Computed values

Fe3NiPbSb12 [R-3] by DFT (r2SCAN) -> unit-cell volume (hexagonal axes) 1186 Å³, number of formula units Z 3, volume per atom 23.25 Å³
Al$_{4}$Pt$_{3}$RhLa$_{2}$ [No. 115] by DFT (r2SCAN) -> unit cell volume 192.3 Å³, number of atoms in the cell 10
Sc$_{6}$La$_{17}$CaO$_{36}$ [No. 1] by DFT (r2SCAN) -> conventional cell volume 985.2 Å³, number of formula units Z 1
Ga$_{4}$N$_{3}$As [No. 156] by SCAN -> volume of the conventional unit cell (Z = 1) 112.0 Å³, volume per atom 14.00 Å³
GaAl2N3 [Cmc21] by DFT-PBEsol -> volume of the unit cell (Z = 4) 258.3 Å³, volume per atom 10.76 Å³
Ni2SSe3 [C2/m] by r2SCAN+D3(BJ) -> unit cell volume (24 atoms) 412.2 Å³
BaSiB$_{2}$O$_{6}$ [No. 19] by DFT (r2SCAN) -> cell volume (Z = 4) 462.0 Å³
TiW$_{2}$O$_{13}$P$_{2}$ [No. 4] by r2SCAN+U -> unit cell volume (Z = 2) 487.8 Å³, volume per atom 13.55 Å³
ZrSiC$_{2}$ [No. 186] by PET-OMAD-S (machine-learned potential) -> volume of the unit cell (8 atoms) 105.9 Å³
PtAl [No. 166] by PET-OMat-S (machine-learned potential) -> cell volume V (hexagonal axes, Z = 3) 91.22 Å³
Li$_{2}$BAsO$_{4}$ [No. 4] by DFT (r2SCAN) -> conventional cell volume 194.7 Å³, number of atoms in the cell 16, volume per atom 12.17 Å³
IrAgTe$_{2}$ [No. 227] by DFT (r2SCAN) -> unit cell volume (Z = 16) 1475 Å³
SrPdGa [Pnma] by DFT (r2SCAN) -> conventional cell volume (12 atoms) 268.0 Å³
BiSbTe$_{3}$ [No. 160] by PBE+D3(BJ) -> unit cell volume (hexagonal axes, Z = 3) 487.8 Å³
LiAgCl2 [R-3m] by DFT (r2SCAN) -> volume of the unit cell (hexagonal axes) 230.6 Å³, number of atoms in the cell 12, volume per atom 19.22 Å³
ZrPt2Ga [P42/mmc] by r2SCAN+SOC -> unit cell volume 266.3 Å³, number of atoms in the cell 16, volume per atom 16.64 Å³
Al2AgAsTe2 [I-4m2] by DFT-PBEsol -> volume of the conventional unit cell (Z = 2) 329.4 Å³, volume per atom 27.45 Å³
Mg$_{2}$AgRb$_{3}$Br$_{9}$ [No. 164] by r2SCAN+rVV10 -> unit cell volume 453.2 Å³, number of formula units Z 1, volume per atom 30.21 Å³
SrSiAsP [No. 24] by DFT-PBEsol -> volume of the conventional unit cell (16 atoms) 375.4 Å³
SnIn$_{2}$Lu [No. 123] by DFT (r2SCAN) -> cell volume V 96.96 Å³, number of formula units Z 1
Ca3Ag4 [R-3] by DFT (r2SCAN) -> cell volume V (hexagonal axes, 42 atoms) 1022 Å³, volume per atom 24.34 Å³
Co$_{2}$AlNb [No. 38] by DFT-PBEsol -> unit cell volume 204.0 Å³, number of formula units Z 4
CuPd$_{3}$Y$_{4}$ [No. 25] by DFT (r2SCAN) -> unit cell volume 177.4 Å³, number of atoms in the cell 8
Mn$_{2}$CdCl$_{6}$ [No. 58] by r2SCAN+U -> unit cell volume 421.9 Å³, number of atoms in the cell 18